Calculations on Co2Ni3Ir [Cmmm] with DFT-r2SCAN yield a perceptual lightness L* of 85, an a* value of 1, a CIE 1976 b* coordinate of 0.00 and a CIELAB chroma C* of 1. Calculations on TiPd9Zn2 [P4/mmm, No. 123] with DFT-r2SCAN yield a perceptual lightness L* of 86, an a* value of -3, a CIE 1976 b* coordinate of 8 and a CIELAB chroma C* of 8. Calculations on La3Cu2Zn2P4 [P-3m1, No. 164] with DFT-r2SCAN yield a perceptual lightness L* of 68, an a* value of 1, a CIE 1976 b* coordinate of 1 and a CIELAB chroma C* of 1. With DFT-r2SCAN, we obtain for Au3ZnAl [Cmcm, No. 63] a perceptual lightness L* of 89, an a* value of 2, a CIE 1976 b* coordinate of 4 and a CIELAB chroma C* of 4. With DFT-r2SCAN, we obtain for Ba3Pd8In [R3m, No. 160] a perceptual lightness L* of 78, an a* value of 1, a CIE 1976 b* coordinate of 5 and a CIELAB chroma C* of 5. With DFT-r2SCAN, we obtain for Sr2LaZn6 [P6/mmm, No. 191] a perceptual lightness L* of 85, an a* value of 2, a CIE 1976 b* coordinate of 5 and a CIELAB chroma C* of 5. Calculations on Ti2Ni [Fd-3m, No. 227] with DFT-r2SCAN yield a perceptual lightness L* of 78, an a* value of 0.00, a CIE 1976 b* coordinate of -3 and a CIELAB chroma C* of 3. With DFT-r2SCAN, we obtain for BaMg4Ge3 [P4/mmm, No. 123] a perceptual lightness L* of 76, an a* value of -1, a CIE 1976 b* coordinate of -5 and a CIELAB chroma C* of 5. Calculations on Mg9In4 [I4/m, No. 87] with DFT-r2SCAN yield a perceptual lightness L* of 94, an a* value of -1, a CIE 1976 b* coordinate of 1 and a CIELAB chroma C* of 1. With DFT-r2SCAN, we obtain for Ni5RhZn4 [P4/mmm, No. 123] a perceptual lightness L* of 84, an a* value of 0.00, a CIE 1976 b* coordinate of 10 and a CIELAB chroma C* of 10. Calculations on Pd3Zn5 [Cmmm] with DFT-r2SCAN yield a perceptual lightness L* of 81, an a* value of 4, a CIE 1976 b* coordinate of 14 and a CIELAB chroma C* of 14. With DFT-r2SCAN, we obtain for ZrTa4Nb [P-3m1, No. 164] a perceptual lightness L* of 71, an a* value of 19, a CIE 1976 b* coordinate of 0.00 and a CIELAB chroma C* of 19. Calculations on La8ZnIn2 [C2/m] with DFT-r2SCAN yield a perceptual lightness L* of 84, an a* value of 1, a CIE 1976 b* coordinate of -1 and a CIELAB chroma C* of 2. With DFT-r2SCAN, we obtain for Mg5AuIn4 [P4/mmm, No. 123] a perceptual lightness L* of 93, an a* value of 2, a CIE 1976 b* coordinate of 3 and a CIELAB chroma C* of 3. Calculations on YIrB4 [I4/mmm, No. 139] with DFT-r2SCAN yield a perceptual lightness L* of 72, an a* value of -1, a CIE 1976 b* coordinate of -1 and a CIELAB chroma C* of 1. With DFT-r2SCAN, we obtain for Fe4Pt [I4/m, No. 87] a perceptual lightness L* of 81 and a CIE 1976 b* coordinate of 6.